Calculated properties

compound, symmetry, theory, result
LaSbRu2O6, "R3, rhombohedral", MACE-MPA-0 (machine-learned potential), volume of the conventional unit cell (hexagonal axes) 378.6 Å³; number of atoms in the cell 30; volume per atom 12.62 Å³
Ca2Br3I, "P-6m2, hexagonal", DFT (LDA), volume of the conventional unit cell 231.5 Å³; number of formula units Z 1
InAl2P2As, "P3m1, trigonal", GFN1-xTB (tight binding), volume of the conventional unit cell (12 atoms) 275.9 Å³
ScW2Mo, "P3m1, trigonal", DFT-r2SCAN, volume of the conventional unit cell (Z = 3) 214.0 Å³
Ta8NbS, "P4/nmm, tetragonal", r²SCAN+rVV10, volume of the conventional unit cell 352.6 Å³; number of atoms in the cell 20
Al3P2As, Imm2, DFT-r2SCAN, volume of the conventional unit cell (12 atoms) 255.5 Å³
Ni6Pd2Sn3Sb, "Pmm2, orthorhombic", vdW-DF2, volume of the conventional unit cell 219.8 Å³; number of atoms in the cell 12
Sr4Zr4O11, "P1, triclinic", DFT-r2SCAN, volume of the conventional unit cell 278.5 Å³; number of formula units Z 1
Ti3H, "R3m, rhombohedral", DFT-r2SCAN, "volume of the conventional unit cell (hexagonal axes, 72 atoms) 977.8 Å³; volume per atom 13.58 Å³"
SrMo2Si2C, P4/mmm, DFT-r2SCAN, volume of the conventional unit cell (Z = 1) 99.26 Å³
Fe4ZrSi3, P4/mmm, r²SCAN-L, volume of the conventional unit cell (Z = 1) 93.01 Å³
KSr2I4Br, "I4/mcm, tetragonal", r²SCAN+rVV10, volume of the conventional unit cell 1195 Å³; number of atoms in the cell 32
Heusler Pd2TiSn, -, rVV10, volume of the conventional unit cell (Z = 4) 276.0 Å³; volume per atom 17.25 Å³
PtSiCSn, P3m1, DFT-r2SCAN, volume of the conventional unit cell (8 atoms) 131.1 Å³; volume per atom 16.38 Å³
ThTiO4, "I41/amd, tetragonal", DFT-HSE06, volume of the conventional unit cell (24 atoms) 354.7 Å³
CoIrSi, "P63/mmc, hexagonal", DFT-PBEsol, volume of the conventional unit cell (6 atoms) 71.17 Å³
WMoSe2Te2, P-6m2, r²SCAN+D3(BJ), volume of the conventional unit cell 137.1 Å³; number of atoms in the cell 6
Mn2AsBr, R3m, DFT (LDA), "volume of the conventional unit cell (hexagonal axes, Z = 3) 237.7 Å³"
Ba2SrCaS4, "Imma, orthorhombic", DFT-PBEsol, volume of the conventional unit cell (32 atoms) 896.7 Å³
Fr2TeCl6, "Fm-3m, cubic", MS2, volume of the conventional unit cell (36 atoms) 1232 Å³
Rb4CuVF8, P4/mmm, PBE+U, volume of the conventional unit cell (14 atoms) 249.9 Å³; volume per atom 17.85 Å³
lithium metaborate dihydrate, "P21, monoclinic", r²SCAN+rVV10, volume of the conventional unit cell (Z = 2) 155.0 Å³
Ge2Te3, "R-3m, rhombohedral", r²SCAN+D4, "volume of the conventional unit cell (hexagonal axes, 15 atoms) 416.6 Å³"
H2P2ZrO6, "P-3, trigonal", DFT (LDA), volume of the conventional unit cell (Z = 1) 132.1 Å³
chromium tetraboride, "Immm, orthorhombic", AM05, volume of the conventional unit cell 72.50 Å³; number of formula units Z 2
CsYZnS3, "Cmcm, orthorhombic", r²SCAN+rVV10, volume of the conventional unit cell (24 atoms) 641.0 Å³
Au2GaSb, "R-3m, rhombohedral", DFT-HSE06, "volume of the conventional unit cell (hexagonal axes, Z = 3) 250.6 Å³"
PbCdTe2, "R-3m, rhombohedral", MACE-MPA-0 (machine-learned potential), "volume of the conventional unit cell (hexagonal axes, Z = 3) 382.5 Å³"
AlB2-type terbium diboride, -, PBE+D3, volume of the conventional unit cell (3 atoms) 35.94 Å³
NaSn4S8, "F-43m, cubic", r²SCAN+rVV10, volume of the conventional unit cell 1232 Å³; number of atoms in the cell 52; volume per atom 23.70 Å³
YBi2O4Br, P4/mmm, r²SCAN+rVV10, volume of the conventional unit cell (Z = 1) 136.7 Å³
KCrP2Se7, "C2, monoclinic", r²SCAN+rVV10, volume of the conventional unit cell (22 atoms) 593.8 Å³